First-principles data

Q: What does r2SCAN meta-GGA give for rhombohedral SrNi2IrGa4 (R-3m, no. 166)?
A: The reflectivity (450 nm) is 42 %, the reflectivity (550 nm) is 48 %, the reflectivity (633 nm) is 55 % and the reflectivity (650 nm) is 56 %.

Task: estimate the r2SCAN meta-GGA result for tetragonal YRhPtSi2 (I-4m2, no. 119).
Answer: reflectivity (450 nm) 41 %, reflectivity (550 nm) 54 %, reflectivity (633 nm) 55 % and reflectivity (650 nm) 57 %

Task: estimate the r2SCAN meta-GGA result for Ti2Zn2GaAl (P-6m2).
Answer: reflectivity (450 nm) 40 %, reflectivity (550 nm) 42 %, reflectivity (633 nm) 46 % and reflectivity (650 nm) 47 %

Q: What does r2SCAN meta-GGA give for orthorhombic NbNi4B2 (Cmmm, no. 65)?
A: The reflectivity (450 nm) is 55 %, the reflectivity (550 nm) is 63 %, the reflectivity (633 nm) is 64 % and the reflectivity (650 nm) is 64 %.

Q: What does r2SCAN meta-GGA give for CaPd3Rh4O12 (Im-3)?
A: The reflectivity (450 nm) is 42 %, the reflectivity (550 nm) is 33 %, the reflectivity (633 nm) is 33 % and the reflectivity (650 nm) is 33 %.

Q: What does r2SCAN meta-GGA give for NaPdH2 (P4/mmm)?
A: The reflectivity (450 nm) is 37 %, the reflectivity (550 nm) is 61 %, the reflectivity (633 nm) is 50 % and the reflectivity (650 nm) is 50 %.

Task: estimate the r2SCAN meta-GGA result for orthorhombic Ta3Mo (Pmma, no. 51).
Answer: reflectivity (450 nm) 49 %, reflectivity (550 nm) 49 %, reflectivity (633 nm) 53 % and reflectivity (650 nm) 55 %

Task: estimate the r2SCAN meta-GGA result for tetragonal LaZnGa6 (P4/mmm, no. 123).
Answer: reflectivity (450 nm) 65 %, reflectivity (550 nm) 60 %, reflectivity (633 nm) 60 % and reflectivity (650 nm) 61 %

Task: estimate the r2SCAN meta-GGA result for orthorhombic PdTiO4 (Cmmm, no. 65).
Answer: reflectivity (450 nm) 39 %, reflectivity (550 nm) 36 %, reflectivity (633 nm) 34 % and reflectivity (650 nm) 33 %

Q: What does r2SCAN meta-GGA give for Y2InC (R-3m)?
A: The reflectivity (450 nm) is 39 %, the reflectivity (550 nm) is 45 %, the reflectivity (633 nm) is 46 % and the reflectivity (650 nm) is 47 %.

Task: estimate the r2SCAN meta-GGA result for tetragonal ScZr4In5 (P4/mmm, no. 123).
Answer: reflectivity (450 nm) 46 %, reflectivity (550 nm) 45 %, reflectivity (633 nm) 48 % and reflectivity (650 nm) 48 %

Task: estimate the r2SCAN meta-GGA result for tetragonal Zr2RuCu (P4/mmm, no. 123).
Answer: reflectivity (450 nm) 46 %, reflectivity (550 nm) 52 %, reflectivity (633 nm) 56 % and reflectivity (650 nm) 56 %